DFT results

r2SCAN run on B2S3 (Cc) finished: mean Bader basin volume (B) = 3.8 Å³, mean Bader basin volume (S) = 21.2 Å³
r2SCAN+rVV10 run on TlMgInCl6 (P-31c) finished: electron mass (in the ab plane) = 0.97 m_e, electron mass (along c) = 0.98 m_e
r2SCAN+U run on LaFe2SnO6 (P1), evaluated at temperature T = 600 K finished: lattice thermal conductivity = 2.4 W/(m K), isotopically pure lattice thermal conductivity = 2.4 W/(m K), lattice thermal conductivity in 100 nm grains = 1.9 W/(m K), lattice thermal diffusivity = 0.75 mm²/s, isochoric heat capacity = 3.15 MJ/(m³ K), heat capacity weighted anharmonic linewidth percent of frequency = 5.7
r2SCAN+U run on La2MgNiO6 (C2/m) finished: energy above hull = 0.0 meV/atom, density = 6.65 g/cm³
LDA run on Ti2SiGe (Pmmm), [001], [100] shear strain component = +3% finished: density of states within about 0.2 eV of the Fermi level = 0.579 states/eV per atom, mean Fermi velocity = 3.765 10⁵ m/s, energy relative to the unstrained cell = 2.453 meV/atom, shear stress = 1.808 GPa
r2SCAN run on LaMg2Au2Sn2 (R-3m) finished: plasma frequency = 4.24 eV, rms Fermi velocity = 7.43 ×10⁵ m/s, resistivity times mean free path = 22.0 ×10⁻¹⁶ Ω m², lowest plasma frequency = 4.21 eV, highest plasma frequency = 4.30 eV, resistivity times mean free path along best axis = 20.9 ×10⁻¹⁶ Ω m²
r2SCAN+rVV10 run on Tl2SnS3 (C2/m) finished: energy above hull = 18 meV/atom, cohesive energy = 3.40 eV/atom, density = 6.36 g/cm³, formation energy with spin-orbit coupling = -0.449 eV/atom [measured: density = 6.34 g/cm³ (monoclinic)]
r2SCAN shifted to the HSE06 gap run on Zn4In2O7 (P63/mmc) finished: refractive index at 589 nm (across c) = 2.12, refractive index at 589 nm (along c) = 2.09